We ran r2SCAN on the (001) surface of BaNiSn [P213] (13.7 Å film) and found that its E_surf is 0.82 J/m².